Task: estimate the r2SCAN with HSE06 band edges result for Mg on La's site in BaLa2O4 (space group Pnma) (site 4c at 0.07 0.25 0.89, in the growth that favours it most) (remark: further charges may be stable).
Answer: formation energy at the VBM for charge state +1 1.56 eV and formation energy at the VBM for charge state -1 3.32 eV

Q: What does r2SCAN+rVV10 with HSE06 band edges give for the point defect Eu_Cd in ordered CdTe₀.₂S₀.₈ (space group #119) (2a position (0, 0, 0), optimal growth conditions for forming this defect)?
A: The formation energy at the VBM for charge state +1 is 0.52 eV and the formation energy at the VBM for charge state 0 is 0.99 eV.

Q: What does r2SCAN with HSE06 band edges give for the point defect O_Te in Nb₃Sb₂Te₅ (space group #217) (defect on 12d at 0.25, 0.5, 0, under the growth conditions where it forms most easily)?
A: The formation energy at the VBM for charge state +1 is 2.80 eV, the formation energy at the VBM for charge state 0 is 3.21 eV, the formation energy at the VBM for charge state -1 is 4.06 eV and the formation energy at the VBM for charge state -2 is 5.26 eV.

Q: What does r2SCAN with HSE06 band edges give for the point defect V_Zn in Rb₂ZnH₄ (space group #62) (in equilibrium with the host's decomposition products)?
A: The formation energy at the VBM for charge state +2 is -3.22 eV and the formation energy at the VBM for charge state -2 is 10.17 eV.

Task: estimate the r2SCAN+rVV10 with HSE06 band edges result for the point defect Hᵢ in CdAl₄Sb₄S (space group #160) (at the chemical potential limit most favorable to the defect).
Answer: formation energy at the VBM for charge state +1 1.29 eV and formation energy at the VBM for charge state -1 2.24 eV

Task: estimate the r2SCAN with HSE06 band edges result for N on O's site in TmMoO4F (space group C2/m) (site 8j at 0.21 0.31 0.16, in the growth that favours it most).
Answer: formation energy at the VBM for charge state +3 1.16 eV, formation energy at the VBM for charge state +2 0.78 eV, formation energy at the VBM for charge state +1 1.82 eV, formation energy at the VBM for charge state 0 3.63 eV and formation energy at the VBM for charge state -1 6.12 eV

Task: estimate the r2SCAN with HSE06 band edges result for the point defect Li_Mg in olivine-type Mg₂SnS₄ (Wyckoff 4c, x = 0.23, y = 0.25, z = 0.5, in the chemical potential limit that most favors the defect) (remark: further charges may be stable).
Answer: formation energy at the VBM for charge state +1 0.50 eV and formation energy at the VBM for charge state -1 2.08 eV

Task: estimate the r2SCAN with HSE06 band edges result for La on Ca's site in Ca2BiO2(AsO4) (space group Cmc21) (in the growth that favours it most).
Answer: formation energy at the VBM for charge state +1 -1.91 eV and formation energy at the VBM for charge state -1 4.75 eV

Task: estimate the r2SCAN+rVV10 with HSE06 band edges result for the point defect Ho_In in chalcopyrite In₀.₅Al₀.₅As (space group #122) (at the chemical potential limit most favorable to the defect).
Answer: formation energy at the VBM for charge state 0 1.72 eV and formation energy at the VBM for charge state -1 4.11 eV

Q: What does r2SCAN with HSE06 band edges give for the point defect V_Hg in ordered HgGeAs₀.₅P₁.₅ (space group #5) (at the chemical potential limit most favorable to the defect) (remark: further charges may be stable)?
A: The formation energy at the VBM for charge state 0 is 1.90 eV, the formation energy at the VBM for charge state -1 is 1.90 eV and the formation energy at the VBM for charge state -2 is 1.93 eV.

Task: estimate the r2SCAN with HSE06 band edges result for Fe substituting for Nd in matlockite-type neodymium oxychloride (defect formation energy minimized over growth conditions).
Answer: formation energy at the VBM for charge state -1 4.04 eV, formation energy at the VBM for charge state -2 9.92 eV and formation energy at the VBM for charge state -3 16.47 eV

Task: estimate the r2SCAN+rVV10 with HSE06 band edges result for Mo vacancy in Mo2Se3S (space group P3m1) (site 1b at 1/3 2/3 0.49, in the growth that favours it most).
Answer: formation energy at the VBM for charge state -4 7.86 eV

Q: What does r2SCAN with HSE06 band edges give for the point defect V_Ga in Bi₃Ga₅O₁₂ (space group #230) (defect on 24d at 0.38, 0, 0.25, under the growth conditions where it forms most easily)?
A: The formation energy at the VBM for charge state +2 is 2.31 eV, the formation energy at the VBM for charge state +1 is 2.96 eV and the formation energy at the VBM for charge state -3 is 6.26 eV.

Task: estimate the r2SCAN with HSE06 band edges result for the point defect Cl_O in Sr₆Pd₅O₁₅ (space group #5) (4c site at fractional coordinates (0.14, 0.85, 0.85), chemical potentials from the compound's predicted decomposition products) (remark: further charges may be stable).
Answer: formation energy at the VBM for charge state +1 0.27 eV and formation energy at the VBM for charge state 0 1.72 eV

Q: What does r2SCAN+rVV10 with HSE06 band edges give for the point defect Si_Sn in ordered MgSn₀.₅Si₀.₅As₂ (space group #82) (at the chemical potential limit most favorable to the defect)?
A: The formation energy at the VBM for charge state +2 is 1.11 eV, the formation energy at the VBM for charge state 0 is 0.14 eV and the formation energy at the VBM for charge state -2 is 4.51 eV.

Q: What does r2SCAN+rVV10 with HSE06 band edges give for Mn on In's site in InSb2S4Cl (space group C2/m) (in the growth that favours it most)?
A: The formation energy at the VBM for charge state -1 is 1.36 eV.

Q: What does r2SCAN+rVV10 with HSE06 band edges give for the point defect Mg_Al in defect chalcopyrite zinc aluminum telluride (2b site (0, 0, 0.5), under growth conditions most favorable to the defect)?
A: The formation energy at the VBM for charge state 0 is 1.29 eV and the formation energy at the VBM for charge state -1 is 1.38 eV.

Task: estimate the r2SCAN with HSE06 band edges result for Zn vacancy in ZnSe2O5 (space group Pbcn) (in equilibrium with the phases into which the crystal would decompose).
Answer: formation energy at the VBM for charge state +2 2.33 eV, formation energy at the VBM for charge state 0 3.73 eV and formation energy at the VBM for charge state -2 5.14 eV

Q: What does r2SCAN with HSE06 band edges give for La on Ca's site in Ca2CuZn2P3 (space group P63/mmc) (in the growth that favours it most)?
A: The formation energy at the VBM for charge state +1 is 0.23 eV and the formation energy at the VBM for charge state 0 is 1.00 eV.

Task: estimate the r2SCAN+rVV10 with HSE06 band edges result for the point defect O_S in anorpiment (arsenic trisulfide) (2i site at (0.24, 0.38, 0.25), under the growth conditions most favorable for the defect).
Answer: formation energy at the VBM for charge state 0 0.29 eV, formation energy at the VBM for charge state -1 3.28 eV and formation energy at the VBM for charge state -2 5.27 eV

Q: What does r2SCAN with HSE06 band edges give for the point defect V_Rb in Rb₂Li₂SiO₄ (space group #2) (2i site at (0.03, 0.15, 0.27), under the growth conditions most favorable for the defect) (remark: further charges may be stable)?
A: The formation energy at the VBM for charge state 0 is 1.02 eV and the formation energy at the VBM for charge state -1 is 2.48 eV.

Task: estimate the r2SCAN with HSE06 band edges result for the point defect C_O in lithium hexatitanate (space group #12) (4i site at (0.3, 0, 0.57), under the growth conditions most favorable for the defect) (remark: further charges may be stable).
Answer: formation energy at the VBM for charge state -2 10.40 eV

Task: estimate the r2SCAN with HSE06 band edges result for the point defect Hᵢ in Ag₂BeSiS₄ (space group #82) (at the chemical potential limit most favorable to the defect).
Answer: formation energy at the VBM for charge state +1 0.30 eV, formation energy at the VBM for charge state 0 2.71 eV and formation energy at the VBM for charge state -1 3.94 eV

Q: What does r2SCAN with HSE06 band edges give for the point defect La_Ca in Ca₃Zn₃Te₂O₁₂ (space group #230) (at the chemical potential limit most favorable to the defect)?
A: The formation energy at the VBM for charge state +1 is -2.77 eV.